BLYP predicts that Zr$_{2}$As$_{3}$PS$_{12}$ (Pm, monoclinic) has a unit-cell volume (Z = 1) of 561.2 Å³.

r²SCAN gives SrSnO (P2$_{1}$/m, monoclinic) a unit-cell volume (Z = 24) of 1730 Å³ and a volume per atom of 24.03 Å³.